Simulation summary

Task: estimate the DFT (r2SCAN) result for Sn<sub>3</sub>Se<sub>4</sub> (space group Pbam).
Answer: ε<sub>∞</sub> (r2SCAN) 8.89

Q: What does hybrid DFT (HSE06) give for Mg<sub>3</sub>CrAu<sub>12</sub> (space group P4/mmm)?
A: The theoretical band gap is 0.00 eV.

Q: What does r²SCAN+rVV10 give for ordered BeTe<sub>0.6</sub>Se<sub>0.4</sub> (space group I-4m2)?
A: The bulk modulus is 68 GPa.

Task: estimate the DFT (LDA) result for a (100)-oriented surface of Mn<sub>2</sub>Fe<sub>3</sub>Ni<sub>2</sub> (space group C2/m) (4.9 Å film) (remark: not the ground state).
Answer: work function Φ 4.46 eV

Q: What does DFT (r2SCAN) give for VIrSb (space group F-43m) (at 2.5 GPa)?
A: The V/N is 18.4 Å3/atom.

Q: What does DFT (r2SCAN) give for YbPdIn<sub>2</sub> (space group Cmcm)?
A: The bulk modulus is 75 GPa.

Q: What does HSE06 with spin–orbit coupling give for MgAuO<sub>2</sub> (space group Cmmm)?
A: The intrinsic a-axis conductivity per unit relaxation time (σ<sub>a</sub>/τ) at T = 300 K is 0.0045 ×10¹⁸ per Ω m s, the intrinsic a-axis conductivity per unit relaxation time (σ<sub>a</sub>/τ) at T = 600 K is 0.40 ×10¹⁸ per Ω m s, the intrinsic a-axis conductivity per unit relaxation time (σ<sub>a</sub>/τ) at T = 900 K is 2.0 ×10¹⁸ per Ω m s, the undoped electrical conductivity over relaxation time along the b axis at 300 K is 0.0022 ×10¹⁸ per Ω m s, the undoped electrical conductivity over relaxation time along the b axis at 600 K is 0.17 ×10¹⁸ per Ω m s and the undoped electrical conductivity over relaxation time along the b axis at 900 K is 0.79 ×10¹⁸ per Ω m s.

Q: What does r²SCAN+rVV10 give for a (010)-oriented surface of AgGaTeS (space group Cc)?
A: The specific surface energy is 0.44 J/m^2.

Task: estimate the hybrid DFT (HSE06) result for substitutional fluorine on the tellurium site in MgBe<sub>2</sub>Te<sub>3</sub> (space group Cc) (site 4a at 0.36 0.4 0.1).
Answer: transition level (+1/-1) above E<sub>v</sub> 1.91 eV and transition level (+1/-1) below E<sub>c</sub> 0.85 eV

Q: What does r²SCAN+rVV10 give for TcCl<sub>3</sub> (space group C2/m)?
A: The nearest-neighbour bond length d(Tc–Cl) is 2.31 angstrom.

Q: What does DFT (r2SCAN) give for LaIr2Zn5 (space group Immm) (remark: metallic, and in good metals electrons carry most of the heat)?
A: The Pugh's ductility index (B/G) is 2.46, the v<sub>l</sub> is 3.45 km s⁻¹, the v<sub>t</sub> is 1.77 km s⁻¹, the Debye velocity is 1.99 km s⁻¹, the T<sub>Debye</sub> is 226 K and the glass limit of κ<sub>lat</sub> is 0.57 W/mK.

Q: What does DFT (r2SCAN) give for Sn<sub>3</sub>SeTe<sub>2</sub> (space group P-3m1)?
A: The volumetric mass density is 6.258 g/cm³, the average nearest-neighbor distance ⟨d<sub>NN</sub>⟩ is 3.104 angstrom, the lattice parameter along the a axis is 4.428 angstrom, the cell parameter along the c axis is 10.79 angstrom and the Sn-site bond length averaged over the 6 nearest neighbours is 3.127 angstrom.